Calculated properties

According to RPBE, La3 Ni1 [Pnma] has a unit cell volume of 508.3 Å³ and a number of formula units Z of 4.
At the LDA level, Ca2AsI [P3m1] shows a unit cell volume of 126.6 Å³ and a number of formula units Z of 1.
At the PET-OMAD-S (machine-learned potential) level, Sr2TiPtO6 [Fm-3m] shows a unit cell volume (Z = 4) of 478.4 Å³ and a volume per atom of 11.96 Å³.
At the r²SCAN level, OsPtBe2 [Fm-3m] shows a unit cell volume (16 atoms) of 176.5 Å³ and a volume per atom of 11.03 Å³.
According to PBE+D3(BJ), Cu1 I4 Na3 [R-3m] has a unit cell volume (hexagonal axes) of 710.6 Å³ and a number of formula units Z of 3.
At the rigid-ion Morse (force field) level, orthorhombic calcium metagermanate perovskite shows a unit cell volume (Z = 4) of 209.4 Å³.
According to WC, rock-salt scandium nitride has a unit cell volume of 89.35 Å³ and a number of atoms in the cell of 8.
According to PBEsol, Ta1 V1 W6 [Cmmm] has a unit cell volume (Z = 2) of 248.8 Å³ and a volume per atom of 15.55 Å³.
According to r2SCAN+rVV10, C8H14N6S2Zn [P-1] has a unit cell volume of 619.4 Å³ and a number of formula units Z of 2.
At the LDA+U level, NbVCl6 [Fm-3m] shows a unit cell volume of 874.8 Å³, a number of formula units Z of 4 and a volume per atom of 27.34 Å³.
At the r²SCAN level, Co4 Fe3 Zn1 [P4/mbm] shows a unit cell volume of 367.0 Å³ and a number of atoms in the cell of 32.
According to PET-OMat-S+D3(BJ) (machine-learned potential), Ge1 P2 Pb1 [P3m1] has a unit cell volume (4 atoms) of 107.4 Å³ and a volume per atom of 26.84 Å³.
At the PBEsol level, Ge1 Si1 [R-3m] shows a unit cell volume (hexagonal axes) of 257.4 Å³, a number of formula units Z of 6 and a volume per atom of 21.45 Å³.
According to PET-OMAD-S (machine-learned potential), Ag1 K1 Te1 [P-6m2] has a unit cell volume of 94.60 Å³ and a number of formula units Z of 1.
At the r²SCAN level, Ba2 Bi1 Ga11 O20 [Cm] shows a unit cell volume (Z = 2) of 895.6 Å³ and a volume per atom of 13.17 Å³.
At the r2SCAN0 level, CsCl-type GdRh shows a unit cell volume (Z = 1) of 41.68 Å³.
According to HSE06, Au2 Mo1 Ru2 Ta1 [Amm2] has a unit cell volume (12 atoms) of 190.6 Å³.
At the PBEsol level, Hg5 Se4 Sn1 Te2 [Pmm2] shows a unit cell volume of 303.9 Å³, a number of formula units Z of 1 and a volume per atom of 25.33 Å³.
At the r2SCAN+rVV10 level, BaAs2O6 [P-31m] shows a unit cell volume (Z = 1) of 120.7 Å³.
According to r2SCANh, half-Heusler ScPtSb has a unit cell volume (12 atoms) of 254.5 Å³.
At the r²SCAN level, brannerite-type magnesium metavanadate [C2/m] shows a unit cell volume of 202.3 Å³ and a number of atoms in the cell of 18.
According to r²SCAN, Ni1 Rh2 Ru3 [P-1] has a unit cell volume of 157.7 Å³ and a number of formula units Z of 2.
According to r2SCAN+rVV10, Mo2GaC MAX phase [P63/mmc] has a unit cell volume of 105.0 Å³ and a number of atoms in the cell of 8.
According to SevenNet-l3i5 (machine-learned potential), cobalt [Fm-3m] has a unit cell volume of 43.76 Å³ and a number of atoms in the cell of 4.